Computed values

formula; symmetry; theory; zero-point vibrational energy (ZPVE) calculated with r2SCAN+U [meV atom⁻¹]; S_vib (298 K, r2SCAN+U) [J/(mol K)]; CV at 298 K (harmonic, r²SCAN+U) [J/(mol K)]; observed
MoO6V3; No. 146; harmonic phonons (r2SCAN+U, with PBEsol+U's Born charges); 68.5; 167; 190; -
alpha-cupric iodate (Cu(IO3)2); -; harmonic phonons (r2SCAN+U+rVV10, with PBEsol+U's Born charges); 63.5; 206.1; 173.7; Cu(IO3)2 (phase not stated): standard entropy 222 J/(mol K) (298.15 K)